{"formula": "trigonal ordered ZnS0.5Se0.5", "sg": "P3m1", "xc": "PBEsol", "unit cell volume (4 atoms) [Å³]": 83.21}
{"formula": "Re2SSeTe2", "sg": "P3m1", "xc": "r2SCAN+rVV10", "unit cell volume [Å³]": 133.1, "number of formula units Z": 1, "volume per atom [Å³]": 22.18}
{"formula": "orthorhombic Ga3B2P5", "sg": "Imm2", "xc": "r2SCAN", "unit cell volume (20 atoms) [Å³]": 329.5, "volume per atom [Å³]": 16.48}
{"formula": "K3HSe2O8", "sg": "C2/c", "xc": "r2SCAN", "unit cell volume [Å³]": 863.5, "number of atoms in the cell": 56}
{"formula": "cubic strontium aluminate", "sg": "Fd-3m", "xc": "rigid-ion Morse (force field)", "unit cell volume (Z = 8) [Å³]": 657.3}
{"formula": "cubic Al4Mo", "sg": "Im-3m", "xc": "r2SCAN", "unit cell volume [Å³]": 203.0, "number of formula units Z": 2, "volume per atom [Å³]": 20.30}
{"formula": "tetragonal Ru2LaSi2", "sg": "I4/mmm", "xc": "r2SCAN", "unit cell volume [Å³]": 178.8, "number of atoms in the cell": 10, "volume per atom [Å³]": 17.88}
{"formula": "monoclinic HfSbO4", "sg": "C2/m", "xc": "r2SCAN+D3(BJ)", "unit cell volume (Z = 2) [Å³]": 167.1}
{"formula": "orthorhombic PtDyGe", "sg": "Pnma", "xc": "PBE", "unit cell volume (12 atoms) [Å³]": 235.4}
{"formula": "tetragonal Cr5B", "sg": "I-4m2", "xc": "r2SCAN", "unit cell volume [Å³]": 1629, "number of atoms in the cell": 144, "volume per atom [Å³]": 11.31}
{"formula": "K3ScV2O8", "sg": "P-3m1", "xc": "BEEF-vdW", "unit cell volume (14 atoms) [Å³]": 226.7}
{"formula": "MnPS3", "sg": "P-31m", "xc": "r2SCAN+rVV10", "unit cell volume (10 atoms) [Å³]": 204.7}
{"formula": "SnBi3", "sg": "Pmm2", "xc": "PBEsol", "unit cell volume (4 atoms) [Å³]": 126.9, "volume per atom [Å³]": 31.73}
{"formula": "orthorhombic InAuSe2", "sg": "Fdd2", "xc": "r2SCAN+rVV10", "unit cell volume (32 atoms) [Å³]": 867.5}
{"formula": "tetragonal Li8AuCu", "sg": "I41/a", "xc": "MACE-MPA-0 (machine-learned potential)", "unit cell volume (40 atoms) [Å³]": 655.7, "volume per atom [Å³]": 16.39}
{"formula": "T2-Al2MgC2", "xc": "r2SCAN", "unit cell volume [Å³]": 57.00, "number of atoms in the cell": 5}
{"formula": "tetragonal Mn2CrBa2P2O2", "sg": "I4/mmm", "xc": "r2SCAN", "unit cell volume [Å³]": 333.4, "number of formula units Z": 2, "volume per atom [Å³]": 18.52}
{"formula": "cubic Al2PdLi", "sg": "Fm-3m", "xc": "optB88-vdW", "unit cell volume (Z = 4) [Å³]": 233.1}
{"formula": "Fe3Si", "sg": "Fm-3m", "xc": "LDA", "unit cell volume (16 atoms) [Å³]": 165.5}
{"formula": "rhombohedral Ag2Pa", "sg": "R-3m", "xc": "optB86b-vdW", "unit cell volume (hexagonal axes) [Å³]": 183.5, "number of atoms in the cell": 9}
{"formula": "hexagonal ScAuO2", "sg": "P63/mmc", "xc": "HSE06", "unit cell volume [Å³]": 110.6, "number of formula units Z": 2, "volume per atom [Å³]": 13.83}
{"formula": "rhombohedral Ra2AsI", "sg": "R-3m", "xc": "HSE06", "unit cell volume (hexagonal axes) [Å³]": 552.6, "number of formula units Z": 3, "volume per atom [Å³]": 46.05}
{"formula": "trigonal Zr2HfS6", "sg": "P-3m1", "xc": "PBEsol", "unit cell volume (9 atoms) [Å³]": 165.1}
{"formula": "rhombohedral SnSc2Se", "sg": "R-3m", "xc": "r2SCAN", "remark": "doubtful: it relaxed to a cell whose proportions differ from the given one's by over 8%", "unit cell volume (hexagonal axes, 12 atoms) [Å³]": 276.9}
{"formula": "monoclinic Ra2Rb2SO2", "sg": "C2/m", "xc": "r2SCAN+D4", "unit cell volume (Z = 2) [Å³]": 448.8, "volume per atom [Å³]": 32.06}
{"formula": "rhombohedral La4Ba3O9", "sg": "R3", "xc": "PBEsol", "unit cell volume (hexagonal axes) [Å³]": 922.9, "number of formula units Z": 3}
{"formula": "Cs2NaTaTeSe3", "sg": "Cm", "xc": "PBEsol", "unit cell volume (16 atoms) [Å³]": 572.3}
{"formula": "cubic tantalum", "sg": "Im-3m", "xc": "r2SCAN", "unit cell volume [Å³]": 36.34, "number of atoms in the cell": 2}
{"formula": "triclinic CuMnP2O8", "sg": "P1", "xc": "r2SCAN+U", "unit cell volume [Å³]": 415.8, "number of atoms in the cell": 36}
{"formula": "monoclinic SnHfP2Br2", "sg": "Pm", "xc": "PBE+D3(BJ)", "unit cell volume (Z = 1) [Å³]": 147.3}
{"formula": "Sc3MnAl3Ge2", "sg": "P-62m", "xc": "r2SCAN", "unit cell volume [Å³]": 156.7, "number of formula units Z": 1}
{"formula": "tetragonal Rh4Fe", "sg": "I4/m", "xc": "HSE06", "remark": "not the ground state", "unit cell volume (10 atoms) [Å³]": 135.2, "volume per atom [Å³]": 13.52}